DFT results

tetragonal SrNi$_{2}$GeAs [I4mm] by DFT (r2SCAN) -> plasma frequency ω$_{p}$ 4.57 eV, root mean square (RMS) electron velocity on the Fermi surface 4.76 ×10⁵ m/s, ρ$_{0}$ × λ 11.9 ×10⁻¹⁶ Ω m², lowest plasma frequency ω$_{p}$ 4.52 eV, maximum plasma energy ħω_p 4.59 eV, product of bulk resistivity and mean free path (ρ$_{0λ}$) along the optimal axis 10.8 ×10⁻¹⁶ Ω m²
tetragonal Ba$_{2}$VO$_{4}$ [I4/mmm] by hybrid DFT (HSE06) -> theoretical E$_{g}$^dir 2.85 eV